Gd2TeS2 [P-3m1], at 300 K by r2SCAN+rVV10 => 50% quantile of the κL-weighted phonon frequency distribution 52 1/cm, 90% quantile of the κL-weighted phonon frequency distribution 104 1/cm